Simulation summary

ordered YAuSi₀.₂₅Ge₀.₇₅ (space group Cm, monoclinic), +1.2% equibiaxial strain in (010) by r2SCAN -> longest center-to-vertex distance in the Si coordination polyhedron 2.524 Å, relative change in the (010) interplanar spacing -0.969 %